crystal; symmetry; method; ΔE_f [eV/atom]
SrSnSe2; R-3m; r2SCAN meta-GGA; -1.3
Ba2ZnS2F2; P-4m2; r2SCAN meta-GGA; -2.7
monoclinic C4H16As2N2O8; P21/c, monoclinic; r2SCAN+rVV10; -0.7
Sc3Ru2NiSn3; P-62m; PET-OMat-S (machine-learned potential); -0.6
cubic La4PtIn12; Im-3m, cubic; r2SCAN meta-GGA; -0.6
orthorhombic Th4Sb3Te; Cmmm, orthorhombic; r2SCAN meta-GGA; -1.1
orthorhombic BaAg3Zn2; Cmcm, orthorhombic; r2SCAN meta-GGA; -0.2
monoclinic Cu2CdGeTe3Se; Cm, monoclinic; r2SCAN+rVV10; -0.2